Simulation summary

According to r²SCAN, ScAsS in P4/nmm, #129 has a V/N of 18.2 Å³/atom.

At the r²SCAN+rVV10 level, CdZnTe2 in I-42d, #122 shows a V/N of 31.2 Å³/atom.